DFT results

r²SCAN run on La₃Cr₂N₆ (I4/mmm, #139) finished: K = 165 GPa